Simulation summary

Task: estimate the r2SCAN meta-GGA result for B₆Ti₅ (space group Cmmm, #65).
Answer: crystal density 4.59 g/cm3, E_compound − E_competing phases 3 meV atom⁻¹, cohesive energy (E_coh) 6.46 eV per atom and N(E_F) 0.36 per eV per atom

Task: estimate the r²SCAN+rVV10 result for the rock salt-type ZrN(110)/Rh(001) interface.
Answer: interfacial cleavage energy 4.46 J m-2, work of adhesion (limited to the metal's work of cohesion) 4.46 J m-2, contact angle (CA) 63.2 degrees and interfacial distance 1.98 Å